1. GaP: r2SCAN (remark: signs depend on the cell's orientation) electrooptic constant r41 -1.40 pm/V
2. TiZrS6 in Pm: r2SCAN and r2SCAN+rVV10 (remark: signs depend on the cell's orientation) electrooptic constant r42 -2.72 pm/V, electrooptic constant r33 2.48 pm/V, electrooptic constant r51 -1.42 pm/V, electrooptic constant r13 -0.90 pm/V, electrooptic constant r23 -0.67 pm/V, electrooptic constant r62 -0.36 pm/V
3. Ca2AsPO7 in Cm: r2SCAN (remark: signs depend on the cell's orientation) electrooptic constant r42 -0.37 pm/V, electrooptic constant r13 0.28 pm/V, electrooptic constant r51 -0.16 pm/V, electrooptic constant r33 0.05 pm/V
4. GaAs3O9 in Cc: r2SCAN (remark: signs depend on the cell's orientation) electrooptic constant r53 -0.20 pm/V, electrooptic constant r31 -0.19 pm/V, electrooptic constant r21 0.07 pm/V, electrooptic constant r62 -0.05 pm/V
5. C8H6CdClN3O3S in P21: r2SCAN and r2SCAN+rVV10 (remark: signs depend on the cell's orientation) electrooptic constant r32 0.02 pm/V, electrooptic constant r22 0.01 pm/V
6. Sr2MgSbAs in Cmc21: r2SCAN and r2SCAN+rVV10 (remark: signs depend on the cell's orientation) electrooptic constant r33 -1.64 pm/V, electrooptic constant r42 0.75 pm/V, electrooptic constant r23 0.71 pm/V, electrooptic constant r51 -0.27 pm/V, electrooptic constant r13 -0.05 pm/V
7. Ag2AlBS4 in I-4: r2SCAN (remark: signs depend on the cell's orientation) electrooptic constant r41 -1.69 pm/V, electrooptic constant r63 -1.41 pm/V, electrooptic constant r51 0.35 pm/V, electrooptic constant r13 0.30 pm/V
8. In2Se3 in Cc: r2SCAN and r2SCAN+rVV10 (remark: signs depend on the cell's orientation) electrooptic constant r51 2.54 pm/V, electrooptic constant r11 2.31 pm/V, electrooptic constant r53 -0.61 pm/V, electrooptic constant r31 0.58 pm/V